Sc5Zr4Ag (space group P4/mmm)
functional: DFT (r2SCAN)
unit-cell volume: 230.0 Å³
number of atoms in the cell: 10

Be8Mn3Ni14Si3 (space group P4/nmm, No. 129)
functional: DFT (r2SCAN)
volume of the conventional unit cell: 553.3 Å³
number of formula units Z: 2

AsCuFr (space group C2/m, No. 12)
functional: DFT (r2SCAN)
volume of the conventional unit cell: 391.0 Å³
number of atoms in the cell: 12
volume per atom: 32.58 Å³

BO2SSc (space group Cc, No. 9)
functional: DFT (r2SCAN)
cell volume V: 249.0 Å³
number of formula units Z: 4

tetragonal LaO4V (space group I41/amd, No. 141)
functional: DFT (r2SCAN)
unit cell volume (24 atoms): 364.8 Å³

AlB2-type B2Hf
functional: CHGNet 0.3.0 (machine-learned potential)
cell volume V (Z = 1): 29.95 Å³

Cd4SSeTe2 (space group Pm)
functional: MACE-MPA-0 (machine-learned potential)
volume of the unit cell (8 atoms): 259.5 Å³

Cd6Fe (space group Cmcm, No. 63)
functional: DFT (PBEsol)
unit cell volume: 547.8 Å³
number of atoms in the cell: 28

orthorhombic LaO3Sc (space group Pnma, No. 62)
functional: LAK
cell volume V: 273.0 Å³
number of atoms in the cell: 20

Sr2Pt3AuGa4 (space group P-4m2)
functional: DFT (r2SCAN)
unit cell volume (10 atoms): 202.3 Å³
volume per atom: 20.23 Å³

CuLiS (space group R-3m, No. 166)
functional: r2SCAN+D4
volume of the unit cell (hexagonal axes, Z = 6): 255.1 Å³

Ga3Nb2Pd3 (space group C222, No. 21)
functional: MACE-MPA-0 (machine-learned potential)
remark: doubtful: it relaxed to a cell whose proportions differ from the given one's by over 8%
unit cell volume (Z = 2): 256.8 Å³

BeCa2Ge2O7 (space group P-421m, No. 113)
functional: DFT (r2SCAN)
unit cell volume: 294.2 Å³
number of atoms in the cell: 24

Cu3Ti (space group Pm-3m, No. 221)
functional: MACE-MPA-0 (machine-learned potential)
unit-cell volume: 53.33 Å³
number of atoms in the cell: 4

InNY3 (space group Pm-3m, No. 221)
functional: DFT (r2SCAN)
unit-cell volume (5 atoms): 111.2 Å³

NbSi2Ta (space group Fm-3m, No. 225)
functional: PET-OMat-S (machine-learned potential)
unit cell volume (16 atoms): 252.0 Å³